film of amorphous scandium oxide on Si3Ge / dielectric-dependent PBE0 (remark: a learned potential made the glass; this method failed its lab check) / theoretical energy gap of the insulator: 5.777 eV
Mo6B3C (Amm2, orthorhombic), -1.5% equibiaxial strain in (001), other strain components zero / r²SCAN (remark: without LO-TO splitting) / highest Γ-point phonon frequency: 616 cm-1
ordered BeSn0.5Ge0.5As2 (I-4, tetragonal), calculated at 600 K / r²SCAN / median phonon mean free path for heat conduction: 120 nm / κ-weighted median phonon speed: 2.6 km/s / median τph (heat carriers): 41 ps
RuAl7 (Cmmm) / r²SCAN / density: 4.019 g/cm^3 / ⟨dNN⟩: 2.728 Å / unit cell dimension a: 5.495 Å / lattice constant b: 7.835 Å / lattice constant c: 5.565 Å / avg. NN distance at the Ru site (12 neighbors): 2.754 Å